Simulation summary

Q: What does PBE give for Ba3CaS4 (space group Pm-3m, No. 221)?
A: The formation energy from the elements is -2.05 eV atom⁻¹.

Q: What does r2SCAN give for TaVC (space group P3m1, No. 156)?
A: The directionally averaged resistivity–mean free path product is 23.05 10⁻¹⁶ Ω m², the in-plane ρλ product is 24.38 10⁻¹⁶ Ω m², the bulk resistivity × MFP, c direction is 20.80 10⁻¹⁶ Ω m², the Voigt-Reuss-Hill Poisson ratio ν_VRH is 0.284, the longitudinal wave speed c_L in a polycrystal is 6.186 km/s and the v_t (polycrystal) is 3.397 km/s.

Q: What does r2SCAN+U give for Li4Fe3CrO8 (space group C2/m, No. 12)?
A: The ρ is 4.32 g/cm3 and the decomposition energy (negative if stable) is 18 meV per atom.

Q: What does PBEsol give for ScYGaN3 (space group P3m1, No. 156) (cell parameters taken from ScInGaN3)?
A: The average nearest-neighbor distance is 2.202 Å and the average distance from the Y site to its 6 nearest neighbors is 2.315 Å.